α-BiB3O6 was studied in r2SCAN shifted to the HSE06 gap, where its threshold energy for direct absorption of 1 per micrometer equals 5.85 eV, its calculated onset energy in excess of the band gap Eg equals 0.56 eV, its threshold energy for direct absorption of 10 per micrometer equals 6.00 eV, its direct-transition absorption coefficient α(589 nm) equals 0.00 per μm and its theoretical maximum power conversion efficiency of a 0.5 μm thick solar cell from direct absorption equals 0.0 %. Fr2NaGaF6 in R-3m was studied in r2SCAN shifted to the HSE06 gap, where its threshold energy for direct absorption of 1 per micrometer equals 8.06 eV, its calculated onset energy in excess of the band gap Eg equals 0.09 eV, its threshold energy for direct absorption of 10 per micrometer equals 8.76 eV, its direct-transition absorption coefficient α(589 nm) equals 0.00 per μm and its theoretical maximum power conversion efficiency of a 0.5 μm thick solar cell from direct absorption equals 0.0 %. C4H5O3F3 in C2, no. 5 was studied in r2SCAN+rVV10 shifted to the HSE06 gap, where its threshold energy for direct absorption of 1 per micrometer equals 7.05 eV, its calculated onset energy in excess of the band gap Eg equals 0.08 eV, its threshold energy for direct absorption of 10 per micrometer equals 8.28 eV, its direct-transition absorption coefficient α(589 nm) equals 0.00 per μm and its theoretical maximum power conversion efficiency of a 0.5 μm thick solar cell from direct absorption equals 0.0 %. Within r2SCAN shifted to the HSE06 gap, SrMg2Sn2O7 in I4/mmm is found to have a threshold energy for direct absorption of 1 per micrometer of 4.30 eV, a calculated onset energy in excess of the band gap Eg of 0.91 eV, a threshold energy for direct absorption of 10 per micrometer of 5.12 eV, a direct-transition absorption coefficient α(589 nm) of 0.00 per μm and a theoretical maximum power conversion efficiency of a 0.5 μm thick solar cell from direct absorption of 0.0 %. Within r2SCAN shifted to the HSE06 gap, CuGa2GeO6 in P1, no. 1 is found to have a threshold energy for direct absorption of 1 per micrometer of 3.84 eV, a calculated onset energy in excess of the band gap Eg of 0.16 eV, a threshold energy for direct absorption of 10 per micrometer of 3.97 eV, a direct-transition absorption coefficient α(589 nm) of 0.00 per μm and a theoretical maximum power conversion efficiency of a 0.5 μm thick solar cell from direct absorption of 0.2 %. Within r2SCAN shifted to the HSE06 gap, Ba4CaZr5O15 in P4/mmm is found to have a threshold energy for direct absorption of 1 per micrometer of 5.07 eV, a calculated onset energy in excess of the band gap Eg of 0.43 eV, a threshold energy for direct absorption of 10 per micrometer of 5.63 eV, a direct-transition absorption coefficient α(589 nm) of 0.00 per μm and a theoretical maximum power conversion efficiency of a 0.5 μm thick solar cell from direct absorption of 0.0 %. Within r2SCAN shifted to the HSE06 gap, Ho2CrO6 in C2/c, no. 15 (remark: 4f levels left out) is found to have a threshold energy for direct absorption of 1 per micrometer of 3.10 eV, a calculated onset energy in excess of the band gap Eg of 0.06 eV, a threshold energy for direct absorption of 10 per micrometer of 3.30 eV, a direct-transition absorption coefficient α(589 nm) of 0.00 per μm and a theoretical maximum power conversion efficiency of a 0.5 μm thick solar cell from direct absorption of 3.6 %. Within r2SCAN+rVV10 shifted to the HSE06 gap, ErOBr in P4/nmm, no. 129 (remark: 4f levels left out) is found to have a threshold energy for direct absorption of 1 per micrometer of 6.01 eV, a calculated onset energy in excess of the band gap Eg of 0.43 eV, a threshold energy for direct absorption of 10 per micrometer of 6.46 eV, a direct-transition absorption coefficient α(589 nm) of 0.00 per μm and a theoretical maximum power conversion efficiency of a 0.5 μm thick solar cell from direct absorption of 0.0 %. Within r2SCAN+rVV10 shifted to the HSE06 gap, LiI·H2O in Pmma, no. 51 is found to have a threshold energy for direct absorption of 1 per micrometer of 5.15 eV, a calculated onset energy in excess of the band gap Eg of 0.34 eV, a threshold energy for direct absorption of 10 per micrometer of 5.83 eV, a direct-transition absorption coefficient α(589 nm) of 0.00 per μm and a theoretical maximum power conversion efficiency of a 0.5 μm thick solar cell from direct absorption of 0.0 %. RbLiMnBr4 in P2_1/m, no. 11 was studied in r2SCAN+U+rVV10 shifted to the HSE06 gap, where its threshold energy for direct absorption of 1 per micrometer equals 4.83 eV, its calculated onset energy in excess of the band gap Eg equals 0.12 eV, its threshold energy for direct absorption of 10 per micrometer equals 5.46 eV, its direct-transition absorption coefficient α(589 nm) equals 0.00 per μm and its theoretical maximum power conversion efficiency of a 0.5 μm thick solar cell from direct absorption equals 0.0 %. Within r2SCAN+rVV10 shifted to the HSE06 gap, C16H14N4OS in P-1 is found to have a threshold energy for direct absorption of 1 per micrometer of 4.12 eV, a calculated onset energy in excess of the band gap Eg of 0.26 eV, a threshold energy for direct absorption of 10 per micrometer of 4.46 eV, a direct-transition absorption coefficient α(589 nm) of 0.00 per μm and a theoretical maximum power conversion efficiency of a 0.5 μm thick solar cell from direct absorption of 0.0 %. BaSeO3 in P21/m was studied in r2SCAN shifted to the HSE06 gap, where its threshold energy for direct absorption of 1 per micrometer equals 5.33 eV, its calculated onset energy in excess of the band gap Eg equals 0.04 eV, its threshold energy for direct absorption of 10 per micrometer equals 5.82 eV, its direct-transition absorption coefficient α(589 nm) equals 0.00 per μm and its theoretical maximum power conversion efficiency of a 0.5 μm thick solar cell from direct absorption equals 0.0 %.